r2SCAN meta-GGA predicts that amorphous Fe81P19 (remark: a learned potential made the glass) has a volumetric mass density of 7.157 g/cm^3, a CN_avg of 12.319, an average bond length d_avg of 2.568 Å and a ΔE_form of -0.096 eV per atom.

r2SCAN meta-GGA predicts that Tl2PdCr2S6 [C2/m] has an electron m* at 15° relative to the a–b plane normal of 0.82 m0, an electron effective mass along b of 2.1 m0 and a me* (15° from [100]) of 5.5 m0.

HSE06 hybrid DFT predicts that Ca2N2At [C2/c] has a largest magnitude of the magnetisation integrated over one N-centred atomic sphere of 0.16 Bohr magnetons.

r2SCAN meta-GGA predicts that Ti4Pd20AgAu11In4 [P2/m] has an energy above the convex hull of competing phases of 27 meV atom⁻¹.

r2SCAN meta-GGA gives perovskite YGaO3 an electron Fröhlich coupling constant of 1.76, a binding energy of the electron polaron of 132 meV, a polaron effective mass m*p (electron) of 0.66 m0, a Fröhlich electron-phonon coupling parameter for holes of 4.34, a hole polaron binding energy of 342 meV and a mean LO phonon frequency ωLO of 74 meV.

PBE0 predicts that the Zr_Hf-La_Hf complex in hafnium oxide [Pca21] (remark: the host may rearrange around La_Hf–Zr_Hf(+1)) has a (+1/0) charge transition level above the VBM of 0.95 eV.

r2SCAN+U gives weberite-type Ag2NiCrF7 a convex hull distance ΔE_hull of 9 meV atom⁻¹ and a ρ_calc of 5.32 g/cm^3.

r2SCAN+rVV10 gives Ba3In2P4 [C2/c] a mean atoms-in-molecules (AIM) charge on Ba of 1.37 e, a mean atoms-in-molecules (AIM) charge on In of 0.80 e and a mean atoms-in-molecules (AIM) charge on P of -1.43 e.

DFT (PBEsol) gives KAgTe [P-6m2] a volume of 32 Å³ per atom.

r2SCAN+rVV10 gives HgZn4S5 [R3m] a volume of 20 Å³ per atom.

r2SCAN meta-GGA gives a (101)-oriented surface of chalcopyrite TlCuS2 (top layer a half-occupied layer of S, then Cu) a mean of the two principal surface stresses (tension positive) of 0.5 N/m.

r2SCAN meta-GGA predicts that YMg3Ag4 [P4/mmm] has an EFG tensor eigenvalue Vzz for Y of -1.35 ×10²¹ V/m², a (Vxx − Vyy)/Vzz at the Y site of 0.00, an EFG tensor eigenvalue Vzz for Ag of 0.73 ×10²¹ V/m² and a (Vxx − Vyy)/Vzz at the Ag site of 0.28.

r2SCAN meta-GGA predicts that a (11-20)-oriented surface of Zr6CoGa2 [P-62m] (top layer 2 Zr, then CoGa2) has a WF of 3.4 eV.

r2SCAN+rVV10 and r2SCAN predicts that AgIn5Se8 [P-42m] has a ν of the strongest IR band of 170 1/cm, a band strength A of the most intense IR absorption of 396 km/mol, an IR intensity summed over all modes of 2296 km/mol and a largest ωLO among the polar modes of 237 1/cm.

HSEsol gives the neutral Sr_Rh defect (site 3 of 3) in Sr2Rh4NiSb3 [P-4m2] (30-atom host supercell) (remark: doubtful) a total magnetic moment per cell of 1.376 Bohr magnetons.

r2SCAN with spin–orbit coupling gives CoRh2Pt [I-4m2] a μ_orb of Co (spins ∥ c) of 0.084 Bohr magnetons, an orbital magnetic moment of cobalt with spins along the a axis of 0.081 Bohr magnetons and an orbital magnetic moment of platinum with spins along the a axis of 0.044 Bohr magnetons.